Calculated properties

At the DFT-r2SCAN level, orthorhombic YCo$_{6}$Ge$_{6}$ in Immm, No. 71 shows a states at the Fermi level of 0.20 per eV per atom.